Calculated properties

1. Rb2HOBr (space group P2_1/m): r2SCAN mean distance from Br to its 11 nearest neighbours 3.542 Å